First-principles data

| crystal | symmetry | theory | result |
|---|---|---|---|
| Ca3MgO16Te4 | P2, no. 3 | r2SCAN meta-GGA | cell volume 317.8 Å³; number of formula units Z 1 |
| LaPd3Se4 | Pm-3n, no. 223 | r2SCAN+rVV10 | unit cell volume (Z = 2) 349.9 Å³ |